Simulation summary

| formula | space group | system | theory | result |
|---|---|---|---|---|
| phenakite-type beryllium phosphorus nitride | - | at 600 K | r2SCAN | frequency below which heat is carried in 100 nm grains (50%) 177 cm-1; frequency below which heat is carried in 100 nm grains (90%) 433 cm-1 |
| triclinic C5H9NO5Rh | P-1 | - | r²SCAN+rVV10 | hole mass (at 15° from [101]) 48 m_e |
| CaYCu2Si2 | P-3m1 | - | r2SCAN | elastic constant (C11) 177 GPa; elastic constant (C12) 67.6 GPa; elastic constant (C13) 45.3 GPa; elastic constant (C33) 106 GPa; elastic constant (C44) 49.9 GPa; elastic constant (C14) -0.4 GPa |
| double perovskite CaMnTi2O6 | P4_2mc | - | r²SCAN+U | magnetic moment 0.00 μB per atom |